Calculated properties

r2SCAN predicts that Rh₂Mg₅La (#71) has an elastic stiffness C44 of 15.9 GPa, an elastic stiffness C55 of 23.1 GPa and an elastic stiffness C66 of 45.1 GPa.

r2SCAN predicts that Zn₃CuSc (#11) has a CIELAB lightness of 81, a CIE 1976 a* coordinate of 0.00, a CIELAB b* (+ yellow, − blue) of 3 and a chroma C* of 3.

r²SCAN+U predicts that CeMn2SnO6 (R3) has a Vzz(Sn) of 1.63 ×10²¹ V/m² and a quadrupole asymmetry parameter for tin of 0.00.

r2SCAN gives SnIn₇Ba₂ (#115) an elastic stiffness C11 of 50.0 GPa, an elastic stiffness C12 of 38.4 GPa, an elastic stiffness C13 of 28.4 GPa, an elastic stiffness C33 of 69.8 GPa, an elastic stiffness C44 of 25.2 GPa and an elastic stiffness C66 of 16.7 GPa.

r2SCAN gives yttrium disilicide (#139) (remark: the magnetic order is undecided) a maximum local magnetic moment of 0.24 μ_B, a magnetization of 0.10 T, a magnitude of the spin polarisation P at the Fermi energy of 22 % and a ferromagnetic stabilization energy relative to the lowest competing magnetic order of 3 meV per magnetic atom.

r2SCAN gives InHf₂N (#194) an unscreened free-electron (Drude) plasma energy of 4.11 eV, an unscreened plasma energy (minimum over polarisation directions) of 3.86 eV, an energy of the lowest-lying plasmon of 14.35 eV, a percentage of solar radiation absorbed by an opaque slab of 45 %, a visible light transmission (VLT) through a 10 nm film of 19 % and a bandwidth of hyperbolic dispersion of 0.00 eV.

r²SCAN with HSE06 band edges predicts that a Cs self-interstitial in CsSmC₂O₆ (#15) (in the growth that favours it most) (remark: further charges may be stable) has a ΔEf(q = +1) with the Fermi energy at the VBM of -0.23 eV.

r²SCAN+U predicts that Np₂NaKBr₈ (#2) has a minimum Np–Br interatomic distance of 2.86 Å, a minimum Na–Br interatomic distance of 2.93 Å and a minimum K–Br interatomic distance of 3.18 Å.

r²SCAN shifted to the HSE06 gap+SOC gives ZnLiRbPo₂ (#119) a RI (long-wavelength limit) of 2.81, an electronic part of the relative permittivity (εel) of 7.91, an index of refraction n for 589 nm light of 3.13, an optical birefringence (λ → ∞) of 0.020, a birefringence at a wavelength of 589 nm of 0.280 and a direct absorption onset at α = 1 μm⁻¹ of 0.83 eV.

r²SCAN+DMFT at 600 K with a fixed double counting predicts that CoGd (#141) (double counting: fixed, kelvin: 600) has a magnetic-ion contribution to the states at the poorer edge of the DMFT gap (0 if there is no gap or a wide band sets it) of 0.00 %.

r2SCAN gives VMoWSe₆ (#8) (remark: doubtful: it includes the strain energy of another functional's geometry) a formation energy of -0.71 eV/atom.

HISS predicts that FeLuSi (#129) has a cell volume per atom of 16.5 Å³/atom.

PBEsol predicts that a neutral Cr-on-Au antisite (site 2 of 3) in CrAu5 (Cmmm) (24-atom cell) has an average nearest-neighbor outward relaxation at the defect site of -0.012 Å and a maximum displacement of a host atom from its unrelaxed position of 0.110 Å.

r²SCAN+rVV10 gives CrCuCaTe₃ (#11) an E above hull of 75 meV per atom, a cohesive energy of the solid of 3.73 eV/atom, a crystallographic density Dx of 5.96 g/cm³ and a formation energy E_f calculated with spin–orbit coupling (SOC) of -0.787 eV/atom.

HSE12s gives Mo₄W₃Ta₄(1 1 0) surface (#12) (13.3 Å film) an electronic density of states near the Fermi level (within about 0.2 eV) of 0.583 states/eV per atom.

r2SCAN gives ZnCuPd₆ (#123) a computed Eg of 0.00 eV.

PBEsol+DMFT at 600 K with a fixed double counting predicts that CoFe₈ (#139) has a magnetic-ion contribution to the states at the poorer edge of the DMFT gap (0 if there is no gap or a wide band sets it) of 0.00 % and a site-averaged persistent magnetic moment μ_Fe in DMFT of 1.93 μ_B.

r²SCAN+U predicts that VLuF₆ (#12) has a net spin moment of 0.25 Bohr magnetons per atom.

r²SCAN+rVV10 predicts that Pnnm RuAs2(001) on I-42d ZnCN2(110) has a work of separation (WoS) of 1.02 J m-2, a smallest cross-interface atomic separation of 2.10 Å and an interfacial dipole shift of -0.516 eV.

r2SCAN predicts that Am₂ON (#166) has a net spin moment of 3.25 Bohr magnetons per atom.

r²SCAN+rVV10 predicts that Ga₄HgSb₄Te (#160) has a formation energy of -0.19 eV/atom.

r2SCAN gives Nb₂Sc₂C₃ (#12) an orbital-resolved DOS at EF for Sc 3d (eV⁻¹ per Sc atom) of 0.42, an orbital-resolved DOS at EF for Nb 4d (eV⁻¹ per Nb atom) of 0.46 and an orbital-resolved DOS at EF for C 2p (eV⁻¹ per C atom) of 0.12.

r2SCAN predicts that Zr₃O₃N₂ (#63) has a ΔE(VB1–VB2) of 0.02 eV.

r²SCAN+rVV10 and r²SCAN predicts that strontium bismuth tantalate (#36) has an electron Fröhlich coupling constant of 3.33, an electron polaron stabilization energy of 230 meV and an average LO phonon energy of 66 meV.